Computed values

| Formula | Space group | System | Functional | Remark | Result |
|---|---|---|---|---|---|
| Na3YNp2S6 | C2/m | - | HSE06 | - | calculated direct gap Eg^dir 1.77 eV |
| Ca2PO3N | Pnma | - | r2SCAN+SOC | - | valence-band spin splitting Δv 0.00 meV; valence-band spin-splitting constant 0.00 eV Å; magnitude of the conduction-band spin splitting 0.00 meV; spin-splitting coefficient αCB 0.00 eV Å |
| InSbS | P21/m | - | r2SCAN | - | minimum optical phonon frequency ω_min at the Γ point (imaginary modes negative) 44.14 cm⁻¹; directionally averaged lattice thermal conductivity κL at 300 K 5.140 W/mK; average lattice thermal conductivity of the isotopically pure crystal at 300 K 5.170 W/mK |
| Sn4Ge11Si | P3m1 | neutral Ge vacancy (site 1 of 11), 48-atom cell, from the pure elements | HSE06 | doubtful: it includes the strain energy of another functional's geometry | formation energy 3.0 eV |
| Al4 Au3 La2 Pd1 | P-4m2 | - | r2SCAN | - | E_f -0.9 eV atom⁻¹ |
| C1 N7 Zr8 | P4/mmm | neutral missing Zr atom (v_Zr) (site 2 of 4), 32-atom cell, from the pure elements | r2SCAN | - | formation energy 4.2 eV |
| Hf1 Ta5 | Cmmm | - | r2SCAN | - | principal component of the electric field gradient at the hafnium site -6.36 ×10²¹ V/m²; (Vxx − Vyy)/Vzz at the Hf site 0.52; size of the Hf NMR quadrupolar coupling CQ 518 MHz; highest ν_NQR(Hf) 108 MHz |
| Ta1 Ti5 | Amm2 | - | r2SCAN | - | density of states N(E) averaged over approximately EF ± 0.2 eV 1.252 states/eV per atom |